Compound	Symmetry	Method	Remark	Result
MoWS4	P-3m1	GFN1-xTB (tight binding)	doubtful: it relaxed to a cell whose proportions differ from the given one's by over 8%	unit-cell volume 207.5 Å³; number of formula units Z 2
Cu4AuY5	P4/mmm	DFT-r2SCAN	-	unit cell volume (10 atoms) 212.9 Å³; volume per atom 21.29 Å³
BaFeSe2O8	P-1	r2SCAN+U	-	unit cell volume 167.5 Å³; number of atoms in the cell 12; volume per atom 13.96 Å³
Ga4S3Te3	C2/m	r2SCAN+rVV10	-	unit-cell volume 480.5 Å³; number of atoms in the cell 20
VMnF6	P-1	r2SCAN+U	-	volume of the conventional unit cell (8 atoms) 105.4 Å³; volume per atom 13.18 Å³
C11b tungsten disilicide	-	PET-MAD-S 1.6 (machine-learned potential)	-	unit cell volume (6 atoms) 80.00 Å³
BiIn2Ni6Sb	Pmm2	DFT-PBEsol	-	unit-cell volume 155.9 Å³; number of atoms in the cell 10
manganese gallium nitride	Pm-3m	DFT-r2SCAN	-	unit cell volume (5 atoms) 63.70 Å³; volume per atom 12.74 Å³
ZrN	P63/mmc	PET-OMat-S (machine-learned potential)	-	conventional cell volume (Z = 2) 48.61 Å³
zinc-blende SiGe	-	GFN1-xTB (tight binding)	-	cell volume V 185.1 Å³; number of atoms in the cell 8
ZnPd5Se	P4/mmm	DFT-PBEsol	-	unit cell volume 106.7 Å³; number of atoms in the cell 7
Cd6S4SeTe	P3m1	DFT-r2SCAN	-	volume of the conventional unit cell 329.4 Å³; number of atoms in the cell 12; volume per atom 27.45 Å³
Co3FeMn	C2/m	DFT-r2SCAN	-	cell volume V 231.2 Å³; number of atoms in the cell 20
Na2Zn2C12O12·2H2O	P2_1/c	DFT-r2SCAN	-	unit cell volume (68 atoms) 718.1 Å³; volume per atom 10.56 Å³
RuHfZnO6	P2_1/c	DFT-r2SCAN	-	unit-cell volume 775.4 Å³; number of atoms in the cell 72; volume per atom 10.77 Å³
Co4Rh	I4/m	DFT-PBEsol	-	unit cell volume 112.0 Å³; number of atoms in the cell 10
CdPtLa	P-62m	DFT-r2SCAN	-	volume of the conventional unit cell (Z = 3) 214.0 Å³
Sb4S3Te3	C2/m	DFT (LDA)	-	cell volume V 563.8 Å³; number of formula units Z 2
Pd5Se8	F-43m	r2SCAN+rVV10	-	volume of the unit cell 1131 Å³; number of atoms in the cell 52; volume per atom 21.75 Å³
layered hexagonal scandium nitride	-	DFT (LDA)	-	volume of the conventional unit cell 51.22 Å³; number of atoms in the cell 4
Au3Pd	Imm2	EAM (force field)	-	unit cell volume (16 atoms) 262.8 Å³
Ti4CoSe8	C2/m	DFT-r2SCAN	-	cell volume V 532.0 Å³; number of formula units Z 2
Ga2Ni2MgLa	C2/m	PET-OMat-S (machine-learned potential)	-	unit cell volume (12 atoms) 219.4 Å³
AcCdNa2F8	Pmmm	DFT-r2SCAN	-	volume of the conventional unit cell 174.6 Å³; number of formula units Z 1